Computed values

Within DFT-r2SCAN, intermetallic Ti2PtCu (P4/mmm, No. 123) is found to have an imaginary part of the interband dielectric function at 0.5 eV of 78, an imaginary part of the interband dielectric function at 0.75 eV of 42, an imaginary part of the interband dielectric function at 1 eV of 36, an imaginary part of the interband dielectric function at 1.25 eV of 28, an imaginary part of the interband dielectric function at 1.5 eV of 23 and an imaginary part of the interband dielectric function at 2 eV of 15.

calcium copper silicide (CaCuSi2) (Cmcm, No. 63) was studied in DFT-r2SCAN, where its imaginary part of the interband dielectric function at 3 eV equals 15 and its imaginary part of the interband dielectric function at 5 eV equals 8.7.